DFT results

LuBi3O6 in #148, free holes
functional: r2SCAN with spin–orbit coupling
S (300 K, doping 1e+18 cm⁻³): 666 uV/K
S (300 K, doping 1e+19 cm⁻³): 468 uV/K
S (300 K, doping 1e+20 cm⁻³): 273 uV/K
S (300 K, doping 1e+21 cm⁻³): 93 uV/K

Ba2AuO4 in #139
functional: DFT-r2SCAN
DOS at EF with SOC: 0.09 per eV per atom

c-BN, carbon on the nitrogen site adjacent to carbon on the nitrogen site
functional: DFT-HSE06
total magnetization for charge state q = +1: 1 μ_B
total magnetization for charge state q = 0: 0 μ_B
total magnetization for charge state q = -1: 1 μ_B
total magnetization for charge state q = -2: 0 μ_B

Pb4SSe2Te in #12
functional: DFT-r2SCAN
remark: doubtful
directionally averaged hole effective mass (harmonic mean): 0.148 m_0